## Ge$_{2}$NiF$_{6}$ (space group P$\bar{3}$)
rVV10 results
remark: doubtful: the cell may not be fully relaxed
minimum optical phonon frequency ω$_{min}$ at the Γ point (imaginary modes negative): -39.69 cm-1

## Hf2Si on Si(001), with segregated Ti
r2SCAN results
specific interface energy γ$_{i}$: 0.86 J m⁻²

## C11H11N9O3 (space group P-1)
r2SCAN+rVV10 results
electron density-of-states effective mass: 5.7 m_e
effective conduction band density of states (300 K): 3.4e+20 cm⁻³
E$_{CB2}$ − E$_{CB1}$: 0.13 eV
hole eff. mass: 7.6 m_e
hole DOS effective mass: 6.8 m_e
valence band effective density of states N$_{v}$ at 300 K: 4.5e+20 cm⁻³

## Y$_{2}$MnCo$_{3}$ (space group P6$_{3}$/mmc)
r2SCAN results
L* value: 80
a* coordinate in CIELAB color space: 0.00
b*: 1
chroma in the CIE L*a*b* colour space: 1